Computed values

Formula & Space group & System & Method & Average DOS within approximately ±0.4 eV of the Fermi level [states/eV per atom] \\
\hline
Zr2CuP & Amm2 & neutral P vacancy, 28-atom cell & PBEsol & 0.781 \\